Compound & Space group & Theory & Reflectance at 450 nm [%] & Reflectance at 550 nm [%] & Reflectance at 633 nm [%] & Reflectance at 650 nm [%] \\
\hline
Fe1 Ga1 Pd6 & No. 123 & r2SCAN & 64 & 66 & 66 & 66 \\
Ga2 Pd5 Y1 & No. 71 & r2SCAN & 60 & 60 & 61 & 61 \\
Al1 Sc5 & No. 123 & r2SCAN & 49 & 48 & 51 & 52 \\
Al3 Ge2 Sc3 Zn1 & No. 189 & r2SCAN & 53 & 58 & 55 & 54 \\
RuRh5 & P4/mmm & r2SCAN & 77 & 81 & 82 & 82 \\
Ag5 Au3 & No. 119 & r2SCAN & 43 & 92 & 94 & 94 \\
Ga3 Hf2 Rh1 & No. 8 & r2SCAN & 46 & 49 & 53 & 53 \\
Al3 Cu1 Ge2 Y3 & No. 189 & r2SCAN & 55 & 50 & 57 & 57 \\